Computed values

Calculations on manganese nickel arsenide (MnNi<sub>7</sub>As<sub>2</sub>) in #139 with r2SCAN yield an elastic modulus c<sub>11</sub> of 215 GPa, an elastic modulus c<sub>12</sub> of 135 GPa, an elastic modulus c<sub>13</sub> of 155 GPa, an elastic modulus c<sub>33</sub> of 206 GPa, an elastic modulus c<sub>44</sub> of 94.0 GPa and an elastic modulus c<sub>66</sub> of 81.1 GPa.
With r2SCAN, we obtain for the La-Y-In compound La<sub>6</sub>YIn<sub>2</sub> in #12 an elastic modulus c<sub>44</sub> of 27.2 GPa, an elastic modulus c<sub>55</sub> of 18.5 GPa, an elastic modulus c<sub>66</sub> of 27.1 GPa, an elastic modulus c<sub>15</sub> of 0.7 GPa, an elastic modulus c<sub>25</sub> of 1.6 GPa and an elastic modulus c<sub>35</sub> of -1.3 GPa.
With r2SCAN, we obtain for YCo2Sn2 in P21/m an elastic modulus c<sub>44</sub> of 14.9 GPa, an elastic modulus c<sub>55</sub> of 24.2 GPa, an elastic modulus c<sub>66</sub> of 32.0 GPa, an elastic modulus c<sub>15</sub> of 11.8 GPa, an elastic modulus c<sub>25</sub> of -1.9 GPa and an elastic modulus c<sub>35</sub> of 3.9 GPa.
Calculations on copper tungsten oxide (Cu<sub>2</sub>WO<sub>4</sub>) in #2 with r2SCAN yield an elastic modulus c<sub>24</sub> of -14.4 GPa, an elastic modulus c<sub>25</sub> of -15.0 GPa, an elastic modulus c<sub>26</sub> of -13.0 GPa, an elastic modulus c<sub>34</sub> of -12.4 GPa, an elastic modulus c<sub>35</sub> of 1.3 GPa and an elastic modulus c<sub>36</sub> of -5.2 GPa.
With r2SCAN, we obtain for magnesium ruthenium boride (Mg<sub>2</sub>Ru<sub>5</sub>B<sub>4</sub>) in #55 an elastic modulus c<sub>11</sub> of 377 GPa, an elastic modulus c<sub>12</sub> of 171 GPa, an elastic modulus c<sub>13</sub> of 156 GPa, an elastic modulus c<sub>22</sub> of 399 GPa, an elastic modulus c<sub>23</sub> of 141 GPa and an elastic modulus c<sub>33</sub> of 521 GPa.
Calculations on CdFe<sub>2</sub>O<sub>4</sub> spinel ferrite with r2SCAN+U yield an elastic modulus c<sub>11</sub> of 209 GPa, an elastic modulus c<sub>12</sub> of 151 GPa and an elastic modulus c<sub>44</sub> of 74.8 GPa.
With r2SCAN, we obtain for gold silver antimonide (Au<sub>2</sub>AgSb) in #47 an elastic modulus c<sub>44</sub> of 54.3 GPa, an elastic modulus c<sub>55</sub> of 16.3 GPa and an elastic modulus c<sub>66</sub> of 32.5 GPa.
Calculations on CdZnTeSe in Cc with r2SCAN+rVV10 and r2SCAN yield an elastic modulus c<sub>11</sub> of 85.1 GPa, an elastic modulus c<sub>12</sub> of 31.1 GPa, an elastic modulus c<sub>13</sub> of 45.6 GPa, an elastic modulus c<sub>22</sub> of 85.0 GPa, an elastic modulus c<sub>23</sub> of 45.6 GPa and an elastic modulus c<sub>33</sub> of 67.2 GPa.
Calculations on barium phosphide (BaP<sub>15</sub>) in #2 with r2SCAN+rVV10 yield an elastic modulus c<sub>24</sub> of 10.7 GPa, an elastic modulus c<sub>25</sub> of -4.1 GPa, an elastic modulus c<sub>26</sub> of 41.0 GPa, an elastic modulus c<sub>34</sub> of -1.0 GPa, an elastic modulus c<sub>35</sub> of 3.0 GPa and an elastic modulus c<sub>36</sub> of 0.3 GPa.
Calculations on La2MnGe3 in Pmm2 with r2SCAN yield an elastic modulus c<sub>44</sub> of 40.5 GPa, an elastic modulus c<sub>55</sub> of 51.0 GPa and an elastic modulus c<sub>66</sub> of 44.0 GPa.
With r2SCAN, we obtain for magnesium niobium oxide (MgNb<sub>5</sub>O<sub>8</sub>) in #83 (remark: elastically unstable) an elastic modulus c<sub>11</sub> of 260 GPa, an elastic modulus c<sub>12</sub> of 170 GPa, an elastic modulus c<sub>13</sub> of 80.4 GPa, an elastic modulus c<sub>33</sub> of 508 GPa, an elastic modulus c<sub>44</sub> of 25.7 GPa and an elastic modulus c<sub>66</sub> of -18.7 GPa.
With r2SCAN, we obtain for benitoite-type KMgP<sub>3</sub>O<sub>9</sub> an elastic modulus c<sub>11</sub> of 121 GPa, an elastic modulus c<sub>12</sub> of 30.0 GPa, an elastic modulus c<sub>13</sub> of 38.4 GPa, an elastic modulus c<sub>33</sub> of 117 GPa and an elastic modulus c<sub>44</sub> of 34.9 GPa.
With r2SCAN, we obtain for Ag<sub>2</sub>GeS<sub>3</sub> in #36 an elastic modulus c<sub>11</sub> of 65.7 GPa, an elastic modulus c<sub>12</sub> of 50.0 GPa, an elastic modulus c<sub>13</sub> of 40.8 GPa, an elastic modulus c<sub>22</sub> of 83.9 GPa, an elastic modulus c<sub>23</sub> of 48.6 GPa and an elastic modulus c<sub>33</sub> of 89.1 GPa.
With r2SCAN+U, we obtain for Zn<sub>2</sub>NiSbO<sub>6</sub> in #11 an elastic modulus c<sub>44</sub> of 75.5 GPa, an elastic modulus c<sub>55</sub> of 74.6 GPa, an elastic modulus c<sub>66</sub> of 67.3 GPa, an elastic modulus c<sub>15</sub> of 27.5 GPa, an elastic modulus c<sub>25</sub> of -7.5 GPa and an elastic modulus c<sub>35</sub> of 6.7 GPa.
With r2SCAN, we obtain for Co5Si in Pmmn an elastic modulus c<sub>11</sub> of 263 GPa, an elastic modulus c<sub>12</sub> of 174 GPa, an elastic modulus c<sub>13</sub> of 157 GPa, an elastic modulus c<sub>22</sub> of 343 GPa, an elastic modulus c<sub>23</sub> of 51.0 GPa and an elastic modulus c<sub>33</sub> of 366 GPa.
Calculations on titanium tin selenide (TiSnSe<sub>2</sub>) in #166 with r2SCAN yield an elastic modulus c<sub>11</sub> of 85.6 GPa, an elastic modulus c<sub>13</sub> of 23.2 GPa, an elastic modulus c<sub>33</sub> of 138 GPa and an elastic modulus c<sub>44</sub> of 7.6 GPa.